{"compound": "intermetallic SmNiGa", "space_group": "Pnma, orthorhombic", "method": "r2SCAN", "hyperbolic bandwidth [eV]": 0.00, "avg. Im ε_inter for λ from 800 to 2500 nm": 43}
{"compound": "Co5Al4Si", "space_group": "P4/mmm", "method": "r2SCAN", "colour parameter L*": 72, "a* (CIELAB colour)": 0.00, "CIELAB yellow-blue coordinate b*": 4, "CIELAB chroma": 4}
{"compound": "RhCu2", "space_group": "Cmcm", "method": "r2SCAN", "Debye characteristic temperature from elastic data [K]": 341.7}
{"compound": "intermetallic NpFeRh2", "space_group": "P4/mmm, tetragonal", "method": "r2SCAN", "magnetic moment [μ_B/atom]": 0.1}
{"compound": "CoAl3", "space_group": "Cmcm", "system": "on the lattice of AgAl3", "method": "BEEF-vdW", "electronic DOS in a window of about ±0.2 eV centered on the Fermi energy [states/eV per atom]": 0.622}
{"compound": "RbSrMnBr5 (rubidium strontium manganese bromide)", "space_group": "C2/c, monoclinic", "method": "r2SCAN+U+rVV10", "average net Bader charge per Rb atom [e]": 0.87, "average net Bader charge per Sr atom [e]": 1.59, "average net Bader charge per Mn atom [e]": 1.32, "average net Bader charge per Br atom [e]": -0.76}
{"compound": "CaAl2Te4", "space_group": "P4/nbm", "system": "Te on Al's site, site 2d at 0.75 0.25 0.5", "method": "HSE06", "remark": "further charges may be stable", "ε(0/+) − Ev [eV]": 0.97, "Ec − ε(0/+) [eV]": 1.01, "ε(−/0) − Ev [eV]": 1.28, "Ec − ε(−/0) [eV]": 0.70, "ε(3−/−) − Ev [eV]": 1.95, "Ec − ε(3−/−) [eV]": 0.02}
{"compound": "niobium diarsenide", "space_group": "C2/m, monoclinic", "system": "(10-1) facet", "method": "r2SCAN", "surface energy γ [J/m²]": 1.1}